Calculations on zincblende InN with DFT-LDA yield a unit cell volume (Z = 4) of 122.3 Å³ and a volume per atom of 15.29 Å³. With r2SCAN meta-GGA, we obtain for Dy3Ni13B2 in P6/mmm a unit cell volume (18 atoms) of 223.9 Å³.